Compound & Symmetry & System & Functional & Remark & Result \\
\hline
lithium metaborate & I4̄2d, tetragonal & V_O center & HSE & further charges may be stable & (0/+2) transition level above the valence band 4.31 eV; (0/+2) transition level below the conduction band 4.90 eV \\
SrNi2Pt & R-3m & - & r²SCAN & - & V_zz(Sr) -8.38 ×10²¹ V/m²; asymmetry parameter η of the Sr EFG tensor 0.00; modulus of the strontium nuclear quadrupole coupling e²Qq/h 61.8 MHz; maximum strontium nuclear quadrupole resonance (NQR) frequency 10.3 MHz; V_zz(Ni) -3.58 ×10²¹ V/m²; asymmetry parameter η of the Ni EFG tensor 0.00 \\
AlB₅N₆ & P3m1, trigonal & -2.4% biaxial strain in the (10-10) plane & r²SCAN & - & unit-cell parameter c 12.83 Å; mass per unit volume 3.587 g/cm3; mean distance to the closest neighbouring atom 1.545 Å; distance from nitrogen to the closest atom in its first coordination shell 1.498 Å; longest N–neighbour distance in the first coordination sphere 1.624 Å; strain along the (101̄0) plane normal 0.757 % \\
Zn4Ga9Al11 & Cmmm & - & r²SCAN & - & Bader partial charge averaged over Zn sites -0.40 e; Bader partial charge averaged over Ga sites -0.58 e; Bader partial charge averaged over Al sites 0.62 e \\
ordered Fe₂Ga₀.₅Al₂.₅ & Pmmm, orthorhombic & - & r²SCAN & - & Fe–Al nearest-neighbor distance 2.48 Å; distance between nearest iron atoms 2.51 Å; Ga–Al nearest-neighbor distance 2.68 Å \\
Cs2NaTbBr6 & Fm-3m & - & HSE & 4f levels left out & computed minimum direct energy gap 5.49 eV \\
LaPt₂Al₉ & I4₁/amd, tetragonal & - & r²SCAN & - & K_0 112 GPa \\
a-Si₀.₅₆Ge₀.₂₆P₀.₁B₀.₀₈O₂.₀₁ & - & - & r2SCAN+rVV10 & a learned potential made the glass & mass density ρ_m 2.656 g/cm3; tensile modulus 57.343 GPa; mean coordination of the cations 3.965; bond length averaged over all bonds 1.633 Å; ΔE_f -2.526 eV atom⁻¹ \\
NaLiScCl5 & C2/c & - & r2SCAN+rVV10 & - & convex hull distance ΔE_hull 38 meV per atom; E_coh 3.98 eV atom⁻¹; mass per unit volume 2.19 g/cm3 \\
SrThN2 & R-3m & partner: Mg(0001), face: (0 0 1) & r2SCAN+rVV10 & - & W_ad on Mg(0001) (r²SCAN+rVV10) 0.62 J m⁻²; wetting ratio W_ad/2γ with Mg(0001) (r²SCAN+rVV10) 0.43; excess energy per unit area of the interface with magnesium (0001) at the r²SCAN+rVV10 level 1.56 J m⁻² \\
K₂HgSnS₄ & C2, monoclinic & - & r²SCAN & - & cell volume per atom 28.0 Å³ per atom \\
Ag₂CdSiSSe₃ & Cm, monoclinic & (010) surface, 8.2 Å film & HSE & - & computed minimum direct energy gap 2.149 eV \\
ordered CuGa₀.₅Al₀.₅O₂ & P3̄m1, trigonal & (112̄0) surface, top layer Cu₂GaAlO₄, then Cu₂GaAlO₄ & r²SCAN & - & computed forbidden gap width at the crystal surface 1.46 eV \\
monazite-type bismuth arsenate & - & V_As center & r2SCAN with HSE06 band edges & - & ZPL for capture of a valence-band hole (initial charge state -2) 2.55 eV \\
LaPdBi & F-43m & Bi vacancy, in the growth that favours it most & r2SCAN+rVV10 with HSE06 band edges & further charges may be stable & defect formation energy E^f for a mid-gap Fermi level 2.93 eV \\
NiAg5 & Cmmm & +1.5% biaxial strain in the (001) plane, other dimensions held & r²SCAN & without LO-TO splitting & top zone-centre optical mode 169 1/cm \\
MgNbI₄ & R3̄m, rhombohedral & - & r2SCAN+D3(BJ) & - & cell volume per atom 31.6 Å³ per atom \\
BaBiBSe4 & P21/m & - & r2SCAN+rVV10 shifted to the HSE06 gap & - & computed absorption onset energy minus bandgap 0.39 eV; direct absorption edge (α = 10 μm⁻¹) 2.46 eV; 589 nm absorption coefficient due to k-conserving transitions 0.53 per μm; ideal PCE at 0.5 μm absorber thickness (direct transitions only) 17.2 % \\
SnGeO4 & I41md & Al on Ge's site & r2SCAN with HSE06 band edges & further charges may be stable & zero-phonon energy for electron capture at a centre of charge 0 2.25 eV; relaxation energy for electron capture in charge state 0 1.02 eV; average phonon energy for electron capture in charge state 0 61 meV; lower bound on the HR factor for electron capture at charge 0 16.8; classical barrier for nonradiative electron capture in the 0 charge state 0.37 eV; PL peak position for radiative electron capture by the 0 charge state 1.23 eV \\
C₂₄H₃₀Cl₂N₆Pd & P1̄, triclinic & - & r2SCAN+rVV10 & - & convex hull distance ΔE_hull 188 meV per atom; E_coh 4.71 eV atom⁻¹; mass per unit volume 1.59 g/cm3 \\
Sc6Ru5Al & Immm & - & r²SCAN & - & DOS at E_F 0.38 per eV per atom \\
Ba₂CuAu₃ & Fmmm, orthorhombic & - & r²SCAN & - & cell volume per atom 27.5 Å³ per atom \\
In₀.₄₃₇₅Al₀.₃₇₅Ga₀.₁₈₇₅As/InP heterojunction, coherently strained to (001)-oriented InP & - & - & HSE06 + spin-orbit coupling & - & conduction-band edge of InP above that of In₀.₄₃₇₅Al₀.₃₇₅Ga₀.₁₈₇₅As -0.0859 eV; valence-band edge of In₀.₄₃₇₅Al₀.₃₇₅Ga₀.₁₈₇₅As above that of InP 0.271 eV; computed E_g(In₀.₄₃₇₅Al₀.₃₇₅Ga₀.₁₈₇₅As) 1.20 eV; computed E_g(InP) 1.38 eV \\
SrCu₂O₄ & I4₁/a, tetragonal & Cu_Sr center & r2SCAN with HSE06 band edges & further charges may be stable & (-1/0) acceptor level above the valence band 1.83 eV \\
La3Y2Rh2 & C2/m & - & r²SCAN & - & cell volume per atom 29.1 Å³ per atom \\
Sc3Zn3O & Fd-3m & - & r²SCAN & metallic, and in good metals electrons carry most of the heat & Pugh's ductility index (B/G) 1.35; longitudinal speed of sound 6.40 km s⁻¹; shear-wave speed c_s 3.91 km s⁻¹; Debye sound velocity v_D 4.32 km s⁻¹; T_Debye 518 K; glass limit of κ_lat 1.3 W/m-K \\
K₃Ho(PO₄)₂ & P2₁/m, monoclinic & at 600 K & r²SCAN & - & κ_ph 0.92 W/m-K; isotopically pure κ_ph 0.92 W/m-K; phonon thermal conductivity κ_ph in grains of size 100 nm 0.88 W/m-K; lattice thermal diffusivity 0.34 mm²/s; volumetric heat capacity at constant volume 2.69 MJ/(m³ K) \\
Rb₂KVS₄ & Pmmn, orthorhombic & - & r2SCAN + spin-orbit coupling & - & r2SCAN E_g w/ SOC 1.60 eV \\
V₅Ir & Cmmm, orthorhombic & at 4 GPa & PET-OMat-S (machine-learned potential) & - & cell volume per atom 13.2 Å³ per atom \\
BaPd3Ge & Imma & - & r²SCAN & - & colour parameter L* 76; CIE a* 0.00; CIELAB b* -3; chroma (C*_ab) 3 \\
ZrNiIn & P-62m & - & r²SCAN & - & stiffness coefficient c11 220 GPa; stiffness coefficient c12 89.3 GPa; stiffness coefficient c13 105 GPa; stiffness coefficient c33 187 GPa; stiffness coefficient c44 96.8 GPa \\
amorphous Si57Al23B12Ba8 oxynitride with 48% N & - & - & r2SCAN+rVV10 & a learned potential made the glass & harmonic phonon specific heat at 500 K 0.845 kJ/(kg K); harmonic phonon specific heat at 600 K 0.901 kJ/(kg K) \\